Simulation summary

Calculations on CdHg3Se2Te2 (No. 35) with LDA yield a cell volume of 493.5 Å³ and a number of formula units Z of 2.
Calculations on BaSr3Mg (No. 12) with r²SCAN yield a cell volume of 1016 Å³, a number of atoms in the cell of 20 and a volume per atom of 50.79 Å³.
Calculations on PtPdNi2 (No. 119) with PET-OMat-S (machine-learned potential) yield a cell volume of 106.2 Å³ and a number of formula units Z of 2.
Calculations on ThFe2Ni3 (No. 191) with r²SCAN yield a cell volume of 87.00 Å³ and a number of atoms in the cell of 6.